Simulation summary

We ran DFT-PBEsol on tetragonal RuNi₃Si₈ (#123) and found that its unit cell volume is 161.1 Å³ and its number of atoms in the cell is 12.
We ran DFT-r2SCAN on ZnGa5 (Cmmm) and found that its cell volume V is 206.6 Å³ and its number of formula units Z is 2.
When orthorhombic Ga₂B₂N₃As (#25) is calculated with DFT (LDA), the cell volume is 107.8 Å³ and the number of formula units Z is 1.
When rock-salt indium nitride is calculated with DFT-PBEsol, the unit cell volume (Z = 4) is 100.6 Å³ and the volume per atom is 12.57 Å³.
When orthorhombic Cs₃I₂F (#63) is calculated with r2SCAN+rVV10, the cell volume (24 atoms) is 1063 Å³ and the volume per atom is 44.31 Å³.
We ran DFT (LDA) on monoclinic Sn₂TeSe₅S (#8) and found that its cell volume V is 447.1 Å³, its number of atoms in the cell is 18 and its volume per atom is 24.84 Å³.
We ran DFT-PBE on tetragonal Mn₇OsRu₈Sn₈ (#139) and found that its cell volume V is 865.0 Å³ and its number of atoms in the cell is 48.
We ran HSE06+D3(BJ) on TaWV2S8 (P3m1) and found that its cell volume V is 203.7 Å³ and its number of atoms in the cell is 12.
When cubic Y₃TiN (#221) is calculated with DFT (LDA) (remark: doubtful), the unit cell volume is 105.1 Å³, the number of formula units Z is 1 and the volume per atom is 21.02 Å³.
When Si3Ge2Sn (P3m1) is calculated with DFT (LDA), the volume of the unit cell is 133.8 Å³, the number of atoms in the cell is 6 and the volume per atom is 22.31 Å³.
When tetragonal KCuC₂ (#131) is calculated with DFT (LDA) (remark: doubtful: it relaxed to a cell whose proportions differ from the given one's by over 8%), the conventional cell volume (8 atoms) is 164.1 Å³ and the volume per atom is 20.51 Å³.
When tetragonal LiCu₂TaSe₄ (#111) is calculated with r2SCAN+rVV10, the unit-cell volume (8 atoms) is 193.0 Å³.
When monoclinic Al₄PAsSb₂ (#8) is calculated with MACE-MPA-0+D3(BJ) (machine-learned potential), the cell volume is 395.1 Å³, the number of atoms in the cell is 16 and the volume per atom is 24.69 Å³.
When tetragonal InGa₃P₄ (#115) is calculated with DFT-r2SCAN, the cell volume V is 172.2 Å³ and the number of formula units Z is 1.
When triclinic CaTi₂Te₅ (#2) is calculated with DFT-r2SCAN, the unit cell volume is 501.4 Å³ and the number of atoms in the cell is 16.
We ran PET-OMat-S (machine-learned potential) on orthorhombic PtPdAuIn (#25) and found that its unit cell volume (Z = 1) is 68.99 Å³.